OFR2 run on YLuAl2O6 [P4/mmm] finished: unit cell volume (10 atoms) = 98.47 Å³
r²SCAN run on TiRh2 [Cmmm] finished: unit cell volume (12 atoms) = 170.7 Å³, volume per atom = 14.23 Å³